Calculated properties

At the r²SCAN level, tetragonal Bi2FePdZr2 (space group I-42d, no. 122) shows a vibrational free energy (50 K) of 27 meV/atom, a vibrational free energy (100 K) of 23 meV/atom, a vibrational free energy (200 K) of 2 meV/atom, a vibrational free energy (298 K) of -30 meV/atom, a vibrational free energy (600 K) of -171 meV/atom and a vibrational free energy (1000 K) of -418 meV/atom.